Computed values

According to hybrid DFT (HSE06), interstitial Cl in amorphous HfAl2O5 (mean over sites) (remark: this method failed its lab check; a learned potential made the glass) has an effective Hubbard correlation energy U of the defect in the 0 charge state of -0.65 eV.
According to hybrid DFT (HSE06), Sb on Zr's site in amorphous ZrO2 (mean over sites) (remark: this method failed its lab check; a learned potential made the glass) has an effective Hubbard correlation energy U of the defect in the 0 charge state of -1.23 eV.